{"formula": "Pa2Fe3Co", "sg": "Cmcm", "case": "wavelength: 633, thickness: 10", "xc": "r²SCAN", "volume-normalized absorption cross-section of a small spherical particle in water, averaged over λ = 400–700 nm [μm² per μm³]": 8.7, "volume-normalized absorption cross-section of a small spherical particle in water, averaged over λ = 700–1350 nm [μm² per μm³]": 2.9, "imaginary part of the interband dielectric function averaged over 800–2500 nm": 59.4}